compound; symmetry; method; result
La4ON2; R-3m, no. 166; r²SCAN+rVV10; "principal EFG component V_zz at the O site -0.50 ×10²¹ V/m²; asymmetry parameter η of the O EFG tensor 0.00; absolute value of eQV_zz/h at the oxygen nucleus 0.307 MHz; highest-frequency O NQR line 0.092 MHz; principal EFG component V_zz at the N site 0.29 ×10²¹ V/m²; asymmetry parameter η of the N EFG tensor 0.00"
KHgPd2F8; P-1; DFT (r2SCAN); "principal EFG component V_zz at the K site -0.74 ×10²¹ V/m²; asymmetry parameter η of the K EFG tensor 0.94; absolute value of eQV_zz/h at the potassium nucleus 1.08 MHz; highest-frequency K NQR line 0.612 MHz"
Ti3SiC; Pnma, no. 62; DFT (r2SCAN); "principal EFG component V_zz at the Si site 3.14 ×10²¹ V/m²; asymmetry parameter η of the Si EFG tensor 0.61; principal EFG component V_zz at the C site -0.48 ×10²¹ V/m²; asymmetry parameter η of the C EFG tensor 0.80"
Na4CdUO6; C2/m, no. 12; DFT (r2SCAN); "principal EFG component V_zz at the Cd site 15.2 ×10²¹ V/m²; asymmetry parameter η of the Cd EFG tensor 0.36; principal EFG component V_zz at the U site 8.55 ×10²¹ V/m²; asymmetry parameter η of the U EFG tensor 0.99"